First-principles data

CsCeSnS₄ [No. 11]; r2SCAN+rVV10; Sn–S nearest-neighbor distance 2.36 Å; Ce–S nearest-neighbor distance 2.88 Å; Cs–S nearest-neighbor distance 3.37 Å